Simulation summary

| Crystal | Symmetry | Method | Result |
|---|---|---|---|
| strontium mercury germanide SrHgGe | P6₃mc | r²SCAN | unit-cell volume 162.4 Å³; number of atoms in the cell 6 |
| Tl4CdI6 | P4/mnc | r²SCAN+rVV10 | unit-cell volume 804.1 Å³; number of atoms in the cell 22 |
| Mg3Zn2S3Se2 | R3m | PBEsol+U | unit-cell volume (hexagonal axes) 665.5 Å³; number of formula units Z 3 |
| Ta-Au compound Ta₃Au₂ | I4/mmm | SevenNet-l3i5 (machine-learned potential) | unit-cell volume (Z = 2) 180.4 Å³ |
| barium platinum gold arsenide Ba₂PtAuAs₂ | Amm2 | GGA-PBEsol | unit-cell volume 311.3 Å³; number of atoms in the cell 12 |
| wurtzite ZnS | P63mc | GGA-PBEsol | unit-cell volume (Z = 2) 76.68 Å³ |
| Ta₂Hf₂CN₂ | Imm2 | HISS | unit-cell volume (Z = 2) 175.7 Å³ |
| Ga₂BeSiN₄ | Pna2₁ | r²SCAN | unit-cell volume 312.3 Å³; number of atoms in the cell 32 |